DFT results

Crystal	Symmetry	Functional	Result
As2 Si3 Zn1	I-4m2	r2SCAN+D4	volume of the conventional unit cell 250.1 Å³; number of formula units Z 2; volume per atom 20.84 Å³
Ba1 Li2	I4<sub>1</sub>/amd	r2SCAN	volume of the conventional unit cell 473.8 Å³; number of formula units Z 4
Cd1 Mg3 S2 Te2	Pm	PET-MAD-S 1.6 (machine-learned potential)	volume of the conventional unit cell 226.9 Å³; number of formula units Z 1
Ba4 O6 Pt1	R-3c	r2SCAN	volume of the conventional unit cell (hexagonal axes, 66 atoms) 1155 Å³; volume per atom 17.50 Å³
Li2 Pd1 Rh2 Zn1	P-6m2	r2SCAN	volume of the conventional unit cell (6 atoms) 81.00 Å³; volume per atom 13.50 Å³
Ba1 Pd1	Cmcm	r2SCAN	volume of the conventional unit cell 245.0 Å³; number of formula units Z 4
InAlO3	R3c	SevenNet-0 (machine-learned potential)	volume of the conventional unit cell (hexagonal axes, Z = 6) 316.8 Å³
O6 Si2 Ti1	C2	PBEsol	volume of the conventional unit cell (18 atoms) 262.7 Å³
Ba2 Cr1 Hf1 O6	P4/mmm	PBE	volume of the conventional unit cell (Z = 1) 136.7 Å³
Ge2 La2 O1 Y2	I4/mmm	r2SCAN	volume of the conventional unit cell 341.9 Å³; number of formula units Z 2
Sb3 Sc4 Te1	Cmmm	r2SCAN	volume of the conventional unit cell 407.0 Å³; number of atoms in the cell 16; volume per atom 25.44 Å³
CuHg2GaSe4	I-4	GAM	volume of the conventional unit cell (16 atoms) 451.2 Å³
C<sub>2</sub>HCl<sub>5</sub>	P2<sub>1</sub>/c	r2SCAN+rVV10	volume of the conventional unit cell 641.6 Å³; number of formula units Z 4
Sn2GePb5	Pm	r2SCAN	volume of the conventional unit cell 302.3 Å³; number of formula units Z 1; volume per atom 37.78 Å³
In1 O2 Rb1	R-3m	r2SCAN	volume of the conventional unit cell (hexagonal axes, Z = 3) 186.1 Å³; volume per atom 15.51 Å³
Ga1 N2 Ni1 Zr4	P-6m2	BEEF-vdW	volume of the conventional unit cell 125.8 Å³; number of formula units Z 1